cubic SrHfPb2O6 [F-43m] by r2SCAN -> volume of the unit cell (40 atoms) 580.1 Å³
rhombohedral Na3PS3 [R3m] by r2SCAN -> unit cell volume (hexagonal axes, Z = 3) 458.0 Å³, volume per atom 21.81 Å³
PbGe2SSeTe [I4mm] by GAM -> volume of the unit cell (Z = 2) 355.9 Å³
tetragonal ordered In0.8Ga0.2As [I-4m2] by PBEsol -> unit-cell volume 540.9 Å³, number of atoms in the cell 20
rhombohedral Li6CrF12 [R-3] by r2SCAN -> unit-cell volume (hexagonal axes, 57 atoms) 567.1 Å³
triclinic SrAuIn [P-1] by PBEsol -> cell volume (Z = 2) 155.8 Å³, volume per atom 25.97 Å³
tetragonal Ti2MoPd [P4/mmm] by r2SCAN -> conventional cell volume (4 atoms) 62.52 Å³
tetragonal LaPtGa5 [P4/mmm] by r2SCAN -> unit cell volume (7 atoms) 138.3 Å³
Mg4Hg3O7 [R-3m] by r2SCAN -> unit cell volume (hexagonal axes, 42 atoms) 477.9 Å³, volume per atom 11.38 Å³
hexagonal WSi2 by PBEsol -> unit cell volume 120.2 Å³, number of atoms in the cell 9
monoclinic C10H8Br2N2Pb [C2/c] by r²SCAN+rVV10 -> cell volume V (Z = 4) 1217 Å³
trigonal Sc2Hf3N4 [P-3m1] by r2SCAN -> conventional cell volume 114.8 Å³, number of formula units Z 1
Y4CuC2S [P-6m2] by r2SCAN -> unit cell volume 155.2 Å³, number of formula units Z 1, volume per atom 19.40 Å³
B2 NiMn [Pm-3m] by r2SCAN -> volume of the conventional unit cell 24.88 Å³, number of formula units Z 1, volume per atom 12.44 Å³
monoclinic Y4Mg3Rh2 [P2/m] by r2SCAN -> volume of the unit cell 223.9 Å³, number of atoms in the cell 9
monoclinic MnTi2F9 [Cc] by r²SCAN+U -> cell volume V (48 atoms) 671.5 Å³